NaLiHgSiSe4 (I-4) / r2SCAN+D3(BJ)-ATM / volume of the conventional unit cell 410.4 Å³ / number of formula units Z 2 / volume per atom 25.65 Å³
W6Mo3Cr3C7N5 (P1) / MACE-MPA-0 (machine-learned potential) / volume of the conventional unit cell 235.9 Å³ / number of formula units Z 1
NaCu2(SO4)2(OH)·H2O (Cm) / r²SCAN / volume of the conventional unit cell (Z = 2) 357.5 Å³
Ni2NCl (P-4m2) / PET-OMat-S (machine-learned potential) / volume of the conventional unit cell 53.43 Å³ / number of formula units Z 1
ScCu2N2Cl (P-6m2) / PBEsol / volume of the conventional unit cell (6 atoms) 75.35 Å³
Hf4TaMo3Ge4 (Pm) / PBEsol / volume of the conventional unit cell (12 atoms) 204.3 Å³
zincblende BeSe (F-43m) / PBE / volume of the conventional unit cell 138.8 Å³ / number of formula units Z 4
GaAlN2 (R-3m) / PBE / volume of the conventional unit cell (hexagonal axes) 109.1 Å³ / number of formula units Z 3